Simulation summary

Formula	Symmetry	Case	Method	Computed lowest direct band-gap energy E$_{dir}$ [eV]
rhombohedral magnesium hafnate	R$\bar{3}$, #148	(10$\bar{1}$1) facet, 4.4 Å thick film	r2SCAN	4.668